Computed values

r2SCAN gives Mg₈Sn₂Se₅STe₄ (Pm) a unit cell volume of 475.7 Å³ and a number of formula units Z of 1.
PET-MAD-S 1.6 (machine-learned potential) gives Cs2CaGeCl6 (Fm-3m) a unit cell volume of 1233 Å³, a number of formula units Z of 4 and a volume per atom of 30.82 Å³.
r2SCAN predicts that Ca2Hf3ZrIr4 (C222) has a unit-cell volume of 440.4 Å³ and a number of formula units Z of 2.
SCAN gives KAuS₂ (P4/mbm) a volume of the conventional unit cell (Z = 2) of 196.2 Å³.
r²SCAN+U predicts that sodium cuprate(III) (Fd-3m) has a unit cell volume of 635.5 Å³ and a number of atoms in the cell of 64.
r2SCAN gives Co2TaIn (Fm-3m) a unit cell volume of 229.6 Å³ and a number of formula units Z of 4.
r²SCAN+D4 gives P₄O₄S₆ (P-42₁c) a cell volume of 570.1 Å³, a number of formula units Z of 2 and a volume per atom of 20.36 Å³.
vdW-DF-cx gives TaNbN₂ (P-6m2) a unit cell volume of 42.90 Å³, a number of formula units Z of 1 and a volume per atom of 10.73 Å³.
BEEF-vdW gives MoTa₂VC₃ (R3m) a cell volume (hexagonal axes) of 242.5 Å³ and a number of formula units Z of 3.
r²SCAN+D4 predicts that Si₂I₅ (P-1) has a cell volume V of 579.0 Å³ and a number of atoms in the cell of 14.
r²SCAN+rVV10 predicts that K₄Ge₂Te (Fd-3m) has a unit cell volume of 4610 Å³ and a number of atoms in the cell of 112.
r2SCAN gives Pt₅PdCu₆ (P2/m) a unit cell volume (Z = 1) of 161.3 Å³.
mBEEF gives CsCl-type ScAs (Pm-3m) a unit cell volume of 38.35 Å³ and a number of formula units Z of 1.
r²SCAN+rVV10 gives Ta₂Nb₃Mn (R-3m) a unit-cell volume (hexagonal axes) of 307.5 Å³ and a number of atoms in the cell of 18.
PBEsol predicts that Y₃Pt₂In₃ (P-62m) has a volume of the conventional unit cell (8 atoms) of 180.6 Å³.
PBEsol gives Co2TaSn (Fm-3m) a unit-cell volume of 224.8 Å³, a number of atoms in the cell of 16 and a volume per atom of 14.05 Å³.
r2SCAN predicts that NaBaGaH₆ (F-43m) has a volume of the conventional unit cell (Z = 4) of 451.8 Å³.
PBEsol gives HfMoO₅ (Pm) a cell volume V (7 atoms) of 94.21 Å³.
PBEsol predicts that Fe₃Co (Immm) has a cell volume V of 88.10 Å³ and a number of formula units Z of 2.
r2SCAN predicts that Hf15NbO32 (P1) has a unit cell volume (Z = 1) of 552.5 Å³.
HSE06 gives α-Sr3(PO4)2 (R-3m) a cell volume (hexagonal axes) of 501.9 Å³ and a number of atoms in the cell of 39.
PBEsol gives Pb₅SeTe₄ (I4/mmm) a unit cell volume of 649.4 Å³ and a number of formula units Z of 2.
r²SCAN+rVV10 gives BaGdTe2I (Pnma) a unit cell volume of 778.6 Å³ and a number of formula units Z of 4.
GFN1-xTB (tight binding) predicts that Ag₈Si (I4/mmm) has a unit cell volume of 329.9 Å³ and a number of atoms in the cell of 18.